At the r2SCAN with HSE06 band edges level, K substituting for Ba in orthorhombic Ba<sub>2</sub>CaF<sub>6</sub> [#71] (remark: further charges may be stable) shows a number of singly occupied orbitals in the 0 charge state of 1 and a number of singly occupied orbitals in the -1 charge state of 0.00.

According to sX-LDA, InVO4 [I41/a] has a threshold energy for strong absorption (10 per micrometer) of 4.123 eV, an optical reflectance for 589 nm light of 16.32 %, a n at 589 nm of 2.356, a k (589 nm) of 0.000, a n at 193 nm of 2.464 and a k (193 nm) of 0.911.

According to PET-OMat-S (machine-learned potential), neutral Ga on the Sb site (site 2 of 3) in monoclinic Ga<sub>7</sub>P<sub>2</sub>As<sub>2</sub>Sb<sub>3</sub> [#8] (relative to the pure elements, supercell of 28 atoms) has an E<sub>f</sub> of 0.96 eV.

At the DFT-r2SCAN level, tetragonal Zr<sub>4</sub>GaB [#124] (under 5 GPa pressure) shows a ΔV/V<sub>0</sub> of -3.810 %.

At the DFT-r2SCAN level, tetragonal ScZrN<sub>2</sub> [#123] shows a visible transmittance T<sub>vis</sub> at a film thickness of 10 nm of 91 %, a width of the photon-energy range with hyperbolic dispersion of 0.00 eV and an average interband ε₂ between 800 and 2500 nm of 0.74.

At the PBEsol + spin-orbit coupling level, MoPd2Au [P4/mmm] shows a superconducting gap Δ of 0.021 meV, a relative spread of SC gap values of 310 %, a superconducting London penetration depth of 37 nm, a ξ of 4600 nm, a γ (with electron-phonon mass enhancement) of 7.4 mJ/(K² mol of formula units) and a density of states at the Fermi level for both spins of 0.57 per eV per atom.

According to DFT-r2SCAN, monoclinic Ba<sub>5</sub>Au<sub>5</sub>Zn<sub>2</sub> [#12] has a density of states at the Fermi level with spin-orbit coupling of 0.65 per eV per atom.

At the TPSS level, Lu substituting for Sc (14-fold site) in Mg5Sc3 [Cmmm] (1 in 12) shows an electronic DOS in a window of about ±0.4 eV centered on the Fermi energy of 0.864 states/eV per atom.